Computed values

At the r2SCAN+rVV10 with HSE06 band edges level, cubic cesium hexachloroplumbate(IV) (100) deposited on tetragonal Ca₄Sb₂O (001) shows a valence band offset E_v(Cs₂PbCl₆) − E_v(Ca₄Sb₂O) of -2.13 eV and a conduction band offset E_c(Cs₂PbCl₆) − E_c(Ca₄Sb₂O) of -1.07 eV. According to r2SCAN+rVV10 with HSE06 band edges, monoclinic lanthanum oxyorthosilicate (100) deposited on cubic yttrium nitride (100) has a valence band offset E_v(La₂SiO₅) − E_v(YN) of -2.86 eV and a conduction band offset E_c(La₂SiO₅) − E_c(YN) of 2.32 eV. According to r2SCAN+rVV10 with HSE06 band edges, orthorhombic AlInN₂ (110) [wurtzite (10-10)] deposited on monoclinic strontium metaniobate (101) has a valence band offset E_v(AlInN₂) − E_v(SrNb₂O₆) of 2.08 eV and a conduction band offset E_c(AlInN₂) − E_c(SrNb₂O₆) of 0.0883 eV. At the r2SCAN+rVV10 with HSE06 band edges level, tetragonal magnesium silicon arsenide (101) deposited on tetragonal silver gallium selenide (101), lattice match 3 (remark: this method missed its lab check) shows a valence band offset E_v(MgSiAs₂) − E_v(AgGaSe₂) of -0.09 eV and a conduction band offset E_c(MgSiAs₂) − E_c(AgGaSe₂) of 0.28 eV. At the r2SCAN+rVV10 with HSE06 band edges level, trigonal Hf₂N₂S (0001) deposited on trigonal BaMg₂Sb₂ (0001) shows a valence band offset E_v(Hf₂N₂S) − E_v(BaMg₂Sb₂) of -1.41 eV and a conduction band offset E_c(Hf₂N₂S) − E_c(BaMg₂Sb₂) of -0.83 eV. At the r2SCAN+rVV10 with HSE06 band edges level, orthorhombic lanthanum scandate (100) deposited on half-Heusler YNiSb (110) shows a valence band offset E_v(LaScO₃) − E_v(YNiSb) of -3.76 eV and a conduction band offset E_c(LaScO₃) − E_c(YNiSb) of 1.68 eV. According to HSE06, cubic SiGe (110) deposited on tetragonal zinc tin phosphide (110) (remark: not checked against measurements) has a valence band offset E_v(SiGe) − E_v(ZnSnP₂) of 0.59 eV. At the r2SCAN+rVV10 with HSE06 band edges level, rhombohedral copper indium oxide (011̄2) deposited on cubic indium arsenide (110) shows a valence band offset E_v(CuInO₂) − E_v(InAs) of -0.80 eV and a conduction band offset E_c(CuInO₂) − E_c(InAs) of 0.60 eV. At the r2SCAN+rVV10 with HSE06 band edges level, orthorhombic calcium bromide (110) deposited on rhombohedral boron (101̄1) shows a valence band offset E_v(CaBr₂) − E_v(B) of -2.66 eV and a conduction band offset E_c(CaBr₂) − E_c(B) of 1.17 eV. According to r2SCAN+rVV10 with HSE06 band edges, F-43m GaP(110) on P2/c GdTaO4(010), fit 2 (remark: 4f levels left out) has a valence band offset E_v(GaP) − E_v(GdTaO₄) of 3.62 eV and a conduction band offset E_c(GaP) − E_c(GdTaO₄) of 0.226 eV. According to r2SCAN+rVV10 with HSE06 band edges, cubic zinc selenide (111)A deposited on trigonal Ge₂As₂Te₅ (0001) has a valence band offset E_v(ZnSe) − E_v(Ge₂As₂Te₅) of -0.31 eV and a conduction band offset E_c(ZnSe) − E_c(Ge₂As₂Te₅) of 1.58 eV. At the HSE06 level, tetragonal cadmium tin arsenide (100) deposited on tetragonal cadmium tin phosphide (100), lattice match 2 (remark: not checked against measurements) shows a valence band offset E_v(CdSnAs₂) − E_v(CdSnP₂) of 0.41 eV and a conduction band offset E_c(CdSnAs₂) − E_c(CdSnP₂) of -0.61 eV. According to r2SCAN+rVV10 with HSE06 band edges, orthorhombic BaSiN₂ (010) deposited on orthorhombic OsAs₂ (010) has a valence band offset E_v(BaSiN₂) − E_v(OsAs₂) of 0.561 eV and a conduction band offset E_c(BaSiN₂) − E_c(OsAs₂) of 3.44 eV. At the r2SCAN+rVV10 with HSE06 band edges level, tetragonal calcium peroxide (001) deposited on tetragonal barium titanate (100) shows a valence band offset E_v(CaO₂) − E_v(BaTiO₃) of 0.201 eV and a conduction band offset E_c(CaO₂) − E_c(BaTiO₃) of 2.03 eV. According to r2SCAN+rVV10 with HSE06 band edges, rhombohedral GST124 (0001) deposited on tetragonal rubidium tetrafluoroaluminate (001) has a valence band offset E_v(GeSb₂Te₄) − E_v(RbAlF₄) of 3.02 eV. According to r2SCAN+rVV10 with HSE06 band edges, B1 sodium iodide (100) deposited on tetragonal NaMgAs (001) has a valence band offset E_v(NaI) − E_v(NaMgAs) of -1.67 eV and a conduction band offset E_c(NaI) − E_c(NaMgAs) of 1.04 eV.